Task: estimate the GGA-PBEsol result for the manganese osmium silicide MnOsSi4 in P4/mmm.
Answer: volume of the conventional unit cell 81.89 Å³, number of atoms in the cell 6 and volume per atom 13.65 Å³

Task: estimate the GGA-PBE result for delta-CsPbI3.
Answer: volume of the conventional unit cell (20 atoms) 969.4 Å³

Q: What does rVV10 give for C14H4Br6N4 in P-1?
A: The volume of the conventional unit cell (28 atoms) is 417.3 Å³.

Q: What does r²SCAN give for Ge2Si in C2?
A: The volume of the conventional unit cell (Z = 8) is 523.9 Å³.

Task: estimate the AM05 result for Ti2C in P-3m1.
Answer: volume of the conventional unit cell 38.81 Å³ and number of formula units Z 1

Task: estimate the GGA-PBE result for Ni3TeO6 in R3.
Answer: volume of the conventional unit cell (hexagonal axes) 320.4 Å³, number of atoms in the cell 30 and volume per atom 10.68 Å³

Task: estimate the SevenNet-l3i5 (machine-learned potential) result for SbNbO4 in Pnna.
Answer: volume of the conventional unit cell 346.8 Å³ and number of formula units Z 4

Task: estimate the GGA-PBEsol result for intermetallic Mg3Ru in I4/mmm.
Answer: volume of the conventional unit cell 272.5 Å³ and number of atoms in the cell 16

Task: estimate the r2SCAN+U result for the sodium nickel indium oxide Na4NiIn3O8 in R-3m.
Answer: volume of the conventional unit cell (hexagonal axes, Z = 3) 566.9 Å³

Q: What does PET-OMat-S (machine-learned potential) give for intermetallic Cr2Au3Cu in P4/mmm (remark: not the ground state)?
A: The volume of the conventional unit cell is 97.01 Å³ and the number of formula units Z is 1.

Q: What does MACE-MPA-0 (machine-learned potential) give for intermetallic Mg3Zr3Tl2 in Amm2?
A: The volume of the conventional unit cell is 362.1 Å³ and the number of formula units Z is 2.

Task: estimate the MACE-MPA-0 (machine-learned potential) result for 2H delafossite CuInO2.
Answer: volume of the conventional unit cell 115.2 Å³ and number of atoms in the cell 8

Q: What does r2SCAN+D3(BJ)-ATM give for α-Rb2Te in Pnma?
A: The volume of the conventional unit cell is 544.2 Å³, the number of atoms in the cell is 12 and the volume per atom is 45.35 Å³.

Q: What does r²SCAN give for the lithium tantalum nitride Li2Ta3N5 in C2/m?
A: The volume of the conventional unit cell is 396.8 Å³, the number of formula units Z is 4 and the volume per atom is 9.920 Å³.

Q: What does GGA-PBE give for CsY2Te3 in P-6m2?
A: The volume of the conventional unit cell (Z = 1) is 218.2 Å³ and the volume per atom is 36.37 Å³.

Q: What does r²SCAN give for MgHgIn in Pnma?
A: The volume of the conventional unit cell is 277.2 Å³, the number of formula units Z is 4 and the volume per atom is 23.10 Å³.

Q: What does PET-MAD-S 1.6 (machine-learned potential) give for Ir7Rh2 in P-31m?
A: The volume of the conventional unit cell is 127.4 Å³ and the number of atoms in the cell is 9.

Q: What does r2SCAN+rVV10 give for LaBiOSe2 in P4/nmm?
A: The volume of the conventional unit cell (Z = 2) is 249.0 Å³.

Task: estimate the r2SCAN+rVV10 result for the rubidium beryllium antimonide RbBeSb in P63/mmc.
Answer: volume of the conventional unit cell 175.9 Å³, number of atoms in the cell 6 and volume per atom 29.32 Å³

Task: estimate the PET-OMAD-S+D3(BJ) (machine-learned potential) result for Hf2ZrS5Se in P3m1.
Answer: volume of the conventional unit cell 186.0 Å³, number of atoms in the cell 9 and volume per atom 20.67 Å³

Q: What does r²SCAN give for B19 WIr?
A: The volume of the conventional unit cell (Z = 2) is 59.48 Å³.

Q: What does PBE+U give for Gd4Ir9Ge5 in R-3m?
A: The volume of the conventional unit cell (hexagonal axes) is 961.7 Å³, the number of formula units Z is 3 and the volume per atom is 17.81 Å³.

Task: estimate the GGA-PBEsol result for RuRh2 in Immm.
Answer: volume of the conventional unit cell (6 atoms) 80.58 Å³

Q: What does MACE-MPA-0+D3(BJ) (machine-learned potential) give for AlGa2B3N3As3 in P-62m?
A: The volume of the conventional unit cell (Z = 1) is 173.7 Å³.

Task: estimate the GGA-PBEsol result for CuGe2Te3 in Imm2.
Answer: volume of the conventional unit cell (12 atoms) 284.2 Å³

Q: What does HSE06+D3(BJ) give for C13H16Ru in P-1 (remark: doubtful: the cell isn't fully relaxed)?
A: The volume of the conventional unit cell is 505.0 Å³ and the number of atoms in the cell is 60.

Q: What does r²SCAN give for Y3Tl3S3TeSe2 in Cm?
A: The volume of the conventional unit cell (Z = 2) is 687.8 Å³.

Q: What does r²SCAN give for Ba5LaTh25P32 in P2/m?
A: The volume of the conventional unit cell is 1709 Å³ and the number of atoms in the cell is 63.

Q: What does HISS+SOC give for LiSiGeAs3 in Cc?
A: The volume of the conventional unit cell is 523.8 Å³ and the number of formula units Z is 4.

Q: What does r2SCAN+rVV10 give for the strontium rhodium antimonide SrRh2Sb2 in P4/nmm?
A: The volume of the conventional unit cell (10 atoms) is 218.3 Å³ and the volume per atom is 21.83 Å³.

Q: What does GGA-PBE give for cubic perovskite BiFeO3?
A: The volume of the conventional unit cell (5 atoms) is 57.42 Å³.

Q: What does GGA-PBE give for Al3B5N4As4 in Cm?
A: The volume of the conventional unit cell (32 atoms) is 456.9 Å³.